First-principles data

formula, symmetry, method, total magnetic moment per formula unit [μB]
NaBa2O, "Cmme, orthorhombic", DFT (PBEsol), 0.00